Simulation summary

* Ca2BeH6 (Fm-3m): r²SCAN ionisation energy of a hydrogen-like donor 40.70 meV, donor Bohr radius 11.9 Å, effective static dielectric constant seen by a point charge 14.8